Simulation summary

Compound	Space group	Functional	Remark	Result
LaFeAl2O6	Fm-3m, No. 225	PBE	not the ground state	total magnetic moment 4.98 μB per formula unit
La4Au	I4/m, No. 87	r2SCAN	-	magnetic moment per formula unit 0.00 μB
BaBiS2F	P21/m	r²SCAN+rVV10	-	magnetic moment 0.00 μB per formula unit
FeRh4Si2	R-3m, No. 166	PBEsol+SOC	-	magnetic moment 4.04 μB per formula unit
Sr2VO4I	Pbcm, No. 57	r2SCAN	-	total magnetic moment 0.00 μB per formula unit
tetraarsenic trisulfide	R3, No. 146	r2SCAN	-	net moment 0.00 μB per formula unit
LiNi5	R32, No. 155	LAK	another spin order may be lower	magnetic moment per formula unit 3.37 μB
Gd3CuAg2O6	C2/m	HSE06	another spin order may be lower	net magnetic moment per formula unit 21.0 μB